[DFT-r2SCAN] IrRhSrAs₂ [I4̄m2, #119]: 4p orbital population per As atom (occupied states) = 3.7, band center ε_4p − EF of occupied As states = -4.65 eV
[DFT-r2SCAN] In₈Ni₃La₃ [C2/m, #12]: 5d orbital population per La atom (occupied states) = 2.3, band center ε_5d − EF of occupied La states = -2.36 eV, 4f orbital population per La atom (occupied states) = 0.2, band center ε_4f − EF of occupied La states = -1.40 eV, 3d orbital population per Ni atom (occupied states) = 8.9, band center ε_3d − EF of occupied Ni states = -1.56 eV
[DFT-r2SCAN] Ga₄Ni₃MnY₂ [P4̄m2, #115]: 4s orbital population per Ga atom (occupied states) = 1.2, band center ε_4s − EF of occupied Ga states = -6.75 eV, 4p orbital population per Ga atom (occupied states) = 2.5, band center ε_4p − EF of occupied Ga states = -2.79 eV
[r2SCAN+U+rVV10] Cu3Zn(OH)6Cl2 [P-3m1]: 1s orbital population per H atom (occupied states) = 0.3, centroid of the occupied H 1s PDOS (E_VBM = 0) = -6.42 eV, 3p orbital population per Cl atom (occupied states) = 5.7, centroid of the occupied Cl 3p PDOS (E_VBM = 0) = -1.59 eV